Computed values

HSE06 hybrid DFT run on Sr2TeF2 [I4/mmm] finished: calculated VBM–CBM gap = 3.12 eV
DFT (PBEsol) run on orthorhombic AuLuOSe [Cmme, no. 67] finished: lowest optical-branch frequency at the BZ center (negative for an imaginary mode) = 22.24 1/cm
PET-OMat-S (machine-learned potential) run on monoclinic CeP₄Rh₄Y₃ [C2, no. 5] finished: volume per atom = 18.8 Å³/atom
r2SCAN meta-GGA run on GeSi2As4 [I-42m], at 300 K finished: lattice thermal conductivity κ_L of an individual 100 nm crystallite along the a axis = 8.2 W/(m·K), b-axis lattice thermal conductivity of a single 100 nm grain = 8.2 W/(m·K), lattice thermal conductivity along the c axis within a single 100 nm grain = 6.5 W/(m·K)